{"compound": "NpCl3", "space_group": "P63/m, #176", "method": "hybrid DFT (HSE06)", "ion-clamped dielectric constant": 3.90, "n": 1.97, "linear birefringence": 0.053, "normal-incidence reflectivity from ε_∞": 0.107, "electronic contribution to the polarizability [Å³ per formula unit]": 11.8}
{"compound": "NiAu2InO6", "space_group": "C2/c, #15", "method": "r2SCAN+U and HSE06", "ion-clamped dielectric constant": 6.74, "ε_ionic": 4.72, "n": 2.60, "linear birefringence": 0.647, "normal-incidence reflectivity from ε_∞": 0.197, "electronic contribution to the polarizability [Å³ per formula unit]": 18.6}
{"compound": "Ca7Mg2N6", "space_group": "C2/m, #12", "method": "hybrid DFT (HSE06)", "ion-clamped dielectric constant": 5.29, "n": 2.30, "linear birefringence": 0.144, "normal-incidence reflectivity from ε_∞": 0.155, "electronic contribution to the polarizability [Å³ per formula unit]": 34.2}
{"compound": "Ca2CrNbO6", "space_group": "P21/c, #14", "method": "r2SCAN+U and HSE06", "ion-clamped dielectric constant": 4.63, "ε_ionic": 17.6, "n": 2.15, "linear birefringence": 0.016, "normal-incidence reflectivity from ε_∞": 0.134, "electronic contribution to the polarizability [Å³ per formula unit]": 15.0}
{"compound": "CaLa2SnO6", "space_group": "R-3, #148", "method": "DFT (r2SCAN)", "ion-clamped dielectric constant": 4.15, "ε_ionic": 24.2, "n": 2.04, "linear birefringence": 0.080, "normal-incidence reflectivity from ε_∞": 0.116, "electronic contribution to the polarizability [Å³ per formula unit]": 17.7}
{"compound": "Ca5VN5", "space_group": "Pbcm, #57", "method": "hybrid DFT (HSE06)", "ion-clamped dielectric constant": 5.29, "n": 2.30, "linear birefringence": 0.021, "normal-incidence reflectivity from ε_∞": 0.155, "electronic contribution to the polarizability [Å³ per formula unit]": 23.6}
{"compound": "Li4TaN3", "space_group": "Ibca, #73", "method": "hybrid DFT (HSE06)", "ion-clamped dielectric constant": 4.65, "n": 2.16, "linear birefringence": 0.088, "normal-incidence reflectivity from ε_∞": 0.134, "electronic contribution to the polarizability [Å³ per formula unit]": 10.9}
{"compound": "BaZnOS", "space_group": "Cmcm", "method": "hybrid DFT (HSE06)", "ion-clamped dielectric constant": 4.53, "n": 2.13, "linear birefringence": 0.142, "normal-incidence reflectivity from ε_∞": 0.130, "electronic contribution to the polarizability [Å³ per formula unit]": 10.1}
{"compound": "BaSr2Hf2O7", "space_group": "I4/mmm, #139", "method": "hybrid DFT (HSE06)", "ion-clamped dielectric constant": 3.80, "n": 1.95, "linear birefringence": 0.006, "normal-incidence reflectivity from ε_∞": 0.104, "electronic contribution to the polarizability [Å³ per formula unit]": 20.7}
{"compound": "BiInO3", "space_group": "R3c, #161", "method": "DFT (r2SCAN)", "ion-clamped dielectric constant": 5.33, "lowest optical phonon frequency ω_opt(Γ) [1/cm]": 79, "highest phonon frequency at Γ with the non-analytical term correction [1/cm]": 619, "mean polar phonon frequency [1/cm]": 127}
{"compound": "La3AgSiS7", "space_group": "P63, #173", "method": "hybrid DFT (HSE06)", "ion-clamped dielectric constant": 6.14, "n": 2.48, "linear birefringence": 0.012, "normal-incidence reflectivity from ε_∞": 0.181, "electronic contribution to the polarizability [Å³ per formula unit]": 41.8}
{"compound": "InSn2Br5", "space_group": "I4/mcm, #140", "method": "r2SCAN and r2SCAN+rVV10", "remark": "has imaginary modes", "ion-clamped dielectric constant": 6.01, "n": 2.45, "linear birefringence": 0.202, "normal-incidence reflectivity from ε_∞": 0.177, "electronic contribution to the polarizability [Å³ per formula unit]": 36.4, "frequency of the highest polar LO mode [1/cm]": 183}
{"compound": "Li3LaBi2", "space_group": "P-3m1", "method": "hybrid DFT (HSE06)", "ion-clamped dielectric constant": 14.6, "n": 3.82, "linear birefringence": 0.027, "normal-incidence reflectivity from ε_∞": 0.342, "electronic contribution to the polarizability [Å³ per formula unit]": 28.9}
{"compound": "ZnNiCr4Se8", "space_group": "F-43m, #216", "method": "hybrid DFT (HSE06)", "ion-clamped dielectric constant": 9.91, "n": 3.15, "linear birefringence": 0.000, "normal-incidence reflectivity from ε_∞": 0.268, "electronic contribution to the polarizability [Å³ per formula unit]": 51.2}
{"compound": "HgCd2O3", "space_group": "R-3m, #166", "method": "DFT (r2SCAN)", "ion-clamped dielectric constant": 5.72, "ε_ionic": 6.34, "n": 2.39, "linear birefringence": 0.199, "normal-incidence reflectivity from ε_∞": 0.168, "electronic contribution to the polarizability [Å³ per formula unit]": 13.2}
{"compound": "Y3O3Se", "space_group": "R-3", "method": "DFT (r2SCAN)", "ion-clamped dielectric constant": 6.69, "ε_ionic": 8.19, "n": 2.59, "linear birefringence": 0.115, "normal-incidence reflectivity from ε_∞": 0.196, "electronic contribution to the polarizability [Å³ per formula unit]": 19.8}
{"compound": "Y2Be2SiO7", "space_group": "P-421m, #113", "method": "hybrid DFT (HSE06)", "ion-clamped dielectric constant": 3.28, "n": 1.81, "linear birefringence": 0.034, "normal-incidence reflectivity from ε_∞": 0.083, "electronic contribution to the polarizability [Å³ per formula unit]": 13.0}
{"compound": "LiInSi2O6", "space_group": "C2/c", "method": "hybrid DFT (HSE06)", "ion-clamped dielectric constant": 2.81, "lowest optical phonon frequency ω_opt(Γ) [1/cm]": 105, "highest phonon frequency at Γ with the non-analytical term correction [1/cm]": 1165}
{"compound": "ZrMo2O8", "space_group": "P-3m1, #164", "method": "hybrid DFT (HSE06)", "ion-clamped dielectric constant": 3.66, "n": 1.91, "linear birefringence": 0.138, "normal-incidence reflectivity from ε_∞": 0.098, "electronic contribution to the polarizability [Å³ per formula unit]": 18.8}
{"compound": "Zr2AtCl5", "space_group": "Amm2", "method": "r2SCAN shifted to the HSE06 gap + spin-orbit coupling", "ion-clamped dielectric constant": 10.7, "long-wavelength birefringence": 2.967, "optical anisotropy Δn (589 nm)": 1.207, "direct absorption onset at α = 1 μm⁻¹ [eV]": 0.88}
{"compound": "La3WO7", "space_group": "P21/m, #11", "method": "r2SCAN+U and HSE06", "ion-clamped dielectric constant": 4.63, "n": 2.15, "linear birefringence": 0.156, "normal-incidence reflectivity from ε_∞": 0.134, "electronic contribution to the polarizability [Å³ per formula unit]": 21.4, "frequency of the highest polar LO mode [1/cm]": 695}
{"compound": "β-CoB4O7", "method": "hybrid DFT (HSE06)", "ion-clamped dielectric constant": 3.17, "n": 1.78, "linear birefringence": 0.044, "normal-incidence reflectivity from ε_∞": 0.079, "electronic contribution to the polarizability [Å³ per formula unit]": 9.10}
{"compound": "GeSi2Se6", "space_group": "C2/c, #15", "method": "r2SCAN and r2SCAN+rVV10", "ion-clamped dielectric constant": 6.73, "ε_ionic": 2.59, "n": 2.59, "linear birefringence": 0.203, "normal-incidence reflectivity from ε_∞": 0.197, "electronic contribution to the polarizability [Å³ per formula unit]": 36.6}
{"compound": "NaAg(CN)2", "space_group": "C2/c, #15", "method": "DFT (r2SCAN)", "ion-clamped dielectric constant": 2.97, "ε_ionic": 1.77, "n": 1.72, "linear birefringence": 0.092, "normal-incidence reflectivity from ε_∞": 0.071, "electronic contribution to the polarizability [Å³ per formula unit]": 9.74}